PET-OMat-S (machine-learned potential) run on monoclinic potassium hexachlorostannate(IV) finished: cell volume (Z = 2) = 564.0 Å³
BLYP run on cubic Cu2O (dicopper oxide) (space group Pn-3m) finished: cell volume (6 atoms) = 83.06 Å³
SevenNet-l3i5 (machine-learned potential) run on tetragonal Al2Te3 (aluminium telluride) (space group I41md) finished: cell volume (20 atoms) = 729.9 Å³
r2SCAN+rVV10 run on tetragonal Ta2RuNiSn2 (space group I-42d) finished: cell volume (24 atoms) = 443.5 Å³, volume per atom = 18.48 Å³